Calculated properties

Formula; Space group; System; Functional; Remark; Result
TaSrK5P4; Cc, no. 9; -; r2SCAN+rVV10; -; "first-neighbor distance r(Ta–P) 2.39 angstrom; first-neighbor distance r(Sr–P) 3.09 angstrom; first-neighbor distance r(K–P) 3.19 angstrom"
AgBaSeF; P4/nmm, no. 129; fluorine on the selenium site, growth conditions giving the lowest defect formation energy; r2SCAN with HSE06 band edges; further charges may be stable; "formation energy (charge +1, Fermi level at VBM) 0.84 eV; formation energy (charge 0, Fermi level at VBM) 2.08 eV; formation energy (charge -1, Fermi level at VBM) 3.19 eV"
MgHg3Te4; P-43m; interstitial Te, in the growth that favours it most; r2SCAN+rVV10 with HSE06 band edges; -; "formation energy (charge +4, Fermi level at VBM) 1.72 eV; formation energy (charge +3, Fermi level at VBM) 1.22 eV; formation energy (charge +2, Fermi level at VBM) 0.90 eV; formation energy (charge +1, Fermi level at VBM) 1.33 eV; formation energy (charge 0, Fermi level at VBM) 1.53 eV"
VMn5Ga2; I4/mmm; -; r²SCAN; -; "vanadium 3d density of states at the Fermi energy per eV per vanadium atom 0.42; manganese 3d density of states at the Fermi energy per eV per manganese atom 0.48; gallium 4s density of states at the Fermi energy per eV per gallium atom 0.053; gallium 4p density of states at the Fermi energy per eV per gallium atom 0.22"